First-principles data

With HSE, we obtain for ordered IrAs2.875P0.125 (space group Pm) a theoretical band-gap energy of 0.76 eV.